With DFT (r2SCAN), we obtain for orthorhombic Ge<sub>3</sub>Ti<sub>2</sub> (Cmce) an energy of formation of -0.41 eV/atom. Calculations on monoclinic Br<sub>8</sub>LaPb<sub>2</sub>Rb (P2/m) with r2SCAN+rVV10 yield an energy above hull of 95 meV/atom, a cohesive energy of 3.48 eV/atom, a density of 4.64 g/cm³ and a formation energy with spin-orbit coupling of -1.505 eV/atom. Calculations on Co5ZnGa4 (P4/mmm) with DFT (r2SCAN) (remark: metallic, and in good metals electrons carry most of the heat) yield a bulk over shear modulus of 1.68, a longitudinal sound speed of 5.62 km/s, a transverse sound speed of 3.24 km/s, a mean sound speed of 3.59 km/s, a Debye temperature of 471 K and a minimum lattice thermal conductivity of 1.3 W/(m K). With hybrid DFT (HSE06), we obtain for LiSr2NTe (P4/mmm) (remark: doubtful) a hole mass (harmonic mean over directions) of 0.391 m_e. Calculations on TlErCr2O8 (P-3m1) with DFT (r2SCAN) yield a mean Bader basin volume (Tl) of 28.5 Å³, a mean Bader basin volume (Er) of 13.0 Å³, a mean Bader basin volume (Cr) of 7.3 Å³ and a mean Bader basin volume (O) of 18.1 Å³. With r2SCAN+rVV10 with HSE06 band edges, we obtain for an orthorhombic Cs<sub>2</sub>P<sub>3</sub> (001)/monoclinic Bi<sub>2</sub>Se<sub>3</sub>O<sub>10</sub> (110) junction a valence offset (film less substrate) of 2.97 eV. Calculations on a-Zr<sub>0.48</sub>Ta<sub>0.25</sub>Si<sub>0.16</sub>Y<sub>0.11</sub>O<sub>x</sub> with r2SCAN+rVV10 (remark: a learned potential made the glass) yield a Cahill-Pohl minimum thermal conductivity at 300 K of 0.94 W/(m K), a Cahill-Pohl minimum thermal conductivity at high temperature of 1.0 W/(m K), a longitudinal speed of sound of 5.03 km/s and a transverse speed of sound of 2.68 km/s. With DFT (r2SCAN), we obtain for tetragonal Ca<sub>3</sub>Sn<sub>2</sub> (P4/mbm) a states at the Fermi level of 0.44 per eV per atom. Calculations on tetragonal AsCa<sub>4</sub>OSb (I4mm) ((100) in-plane biaxial strain of +0.8%) with DFT (LDA) yield a volume of 23.0 Å³/atom. Calculations on V2Os (P-3m1) with DFT-PBEsol yield an energy of formation of -0.36 eV/atom. Calculations on trigonal BiCl<sub>6</sub>MnTl (P-31c) with r2SCAN+U+rVV10 yield an energy of formation of -1.31 eV/atom. Calculations on Pu4Sn3O4 (I4/mmm) with DFT (r2SCAN) yield a nearest neighbours (Pu–O) of 2.29 Å, a nearest neighbours (Sn–Sn) of 3.04 Å and a nearest neighbours (Pu–Sn) of 3.43 Å. Calculations on interstitial O in CaWO4 (I41/a) with r2SCAN with HSE06 band edges (remark: further charges may be stable) yield a zero phonon line (electron capture at charge -1) of 2.49 eV, a relaxation energy (electron capture at charge -1) of 1.48 eV, a mean phonon energy (electron capture at charge -1) of 59 meV, a lower bound on the Huang Rhys factor (electron capture at charge -1) of 25.1, a classical barrier to nonradiative capture (electron capture at charge -1) of 0.17 eV and an emission peak if radiative (electron capture at charge -1) of 1.01 eV. With DFT (r2SCAN), we obtain for antiperovskite Ca<sub>3</sub>NSb (600 K) a lattice thermal conductivity of 3.1 W/(m K), an isotopically pure lattice thermal conductivity of 3.2 W/(m K), a lattice thermal conductivity in 100 nm grains of 2.6 W/(m K), a lattice thermal diffusivity of 1.8 mm²/s, an isochoric heat capacity of 1.77 MJ/(m³ K) and a heat capacity weighted anharmonic linewidth percent of frequency of 4.1. Calculations on rhombohedral BaF<sub>6</sub>Si (R-3m) with r2SCAN+SOC yield an energy of formation of -3.84 eV/atom. In experiments on it, the formation enthalpy is -2894 kJ/mol (298 K). With r2SCAN+rVV10, we obtain for orthorhombic Ge<sub>2</sub>Na<sub>2</sub>Se<sub>5</sub> (Pna2<sub>1</sub>) a nearest neighbours (Ge–Se) of 2.28 Å and a nearest neighbours (Na–Se) of 2.90 Å.